First-principles data

crystal	symmetry	theory	result
wurtzite BP	P63mc	PET-OMAD-S (machine-learned potential)	conventional cell volume 46.23 Å³; number of atoms in the cell 4
SrVSbO₆	Cm	PBEsol	cell volume (Z = 2) 249.7 Å³
Bi₆Se₄S₂Te₃	C2/m	HSE06+D3	unit cell volume 912.7 Å³; number of atoms in the cell 30
Mo₃Au₂N₂	P6₃/mmc	r2SCAN	conventional cell volume (14 atoms) 181.3 Å³